Formula & Space group & System & Functional & Work of adhesion to the MgO(001) surface from r2SCAN with the rVV10 van der Waals correction [J/m2] & Wetting ratio with the (001) surface of MgO calculated using r2SCAN with rVV10 nonlocal correlation & Interface energy γ$_{int}$ on MgO(001) from r²SCAN+rVV10 [J/m2] \\
\hline
Co$_{2}$Sn$_{3}$S$_{3}$ & R$\bar{3}$, no. 148 & partner: MgO(001) & r²SCAN+rVV10 & 0.25 & 0.10 & 2.24 \\